crystal	space group	system	method	result
SrGa₂B₂O₇	Cmcm, #63	at 300 kelvin	r2SCAN meta-GGA	lattice thermal conductivity 2.6 W/(m K); isotopically pure lattice thermal conductivity 2.6 W/(m K); lattice thermal conductivity in 100 nm grains 2.1 W/(m K); lattice thermal diffusivity 1.1 mm²/s; isochoric heat capacity 2.33 MJ/(m³ K)
CdZnGe₂P₄	I4̄, #82	at 300 kelvin	r2SCAN meta-GGA	lattice thermal conductivity (a) 19 W/(m K); lattice thermal conductivity (b) 19 W/(m K); lattice thermal conductivity (c) 19 W/(m K)
wurtzite InSb	P6₃mc, #186	at 600 kelvin	r2SCAN+rVV10	lattice thermal conductivity (a) 4.5 W/(m K); lattice thermal conductivity (b) 4.5 W/(m K); lattice thermal conductivity (c) 4.5 W/(m K)
Rb₂MnU₃O₁₁	R3̄c, #167	at 600 kelvin	r2SCAN+U	lattice thermal conductivity 1.4 W/(m K); isotopically pure lattice thermal conductivity 1.4 W/(m K); lattice thermal conductivity in 100 nm grains 1.3 W/(m K); lattice thermal diffusivity 0.55 mm²/s; isochoric heat capacity 2.60 MJ/(m³ K); heat capacity weighted anharmonic linewidth percent of frequency 6.4
YAgSe₂	P4̄2₁m, #113	at 300 kelvin	r2SCAN meta-GGA	lattice thermal conductivity (a) 1.6 W/(m K); lattice thermal conductivity (b) 1.6 W/(m K); lattice thermal conductivity (c) 1.5 W/(m K)
MnTi₂GeO₆	R3, #146	at 300 kelvin	r2SCAN+U	lattice thermal conductivity (a) 2.5 W/(m K); lattice thermal conductivity (b) 2.5 W/(m K); lattice thermal conductivity (c) 0.96 W/(m K)
FePS	P2₁/c, #14	at 600 kelvin	r2SCAN meta-GGA	lattice thermal conductivity 29 W/(m K); isotopically pure lattice thermal conductivity 30 W/(m K); lattice thermal conductivity in 100 nm grains 21 W/(m K); lattice thermal diffusivity 9.7 mm²/s; isochoric heat capacity 3.01 MJ/(m³ K); heat capacity weighted anharmonic linewidth percent of frequency 0.34
Gd₃NiAlS₇	P6₃, #173	at 300 kelvin	r2SCAN meta-GGA	lattice thermal conductivity 1.9 W/(m K); isotopically pure lattice thermal conductivity 1.9 W/(m K); lattice thermal conductivity in 100 nm grains 1.3 W/(m K); lattice thermal diffusivity 1.0 mm²/s; isochoric heat capacity 1.81 MJ/(m³ K); heat capacity weighted anharmonic linewidth percent of frequency 2.1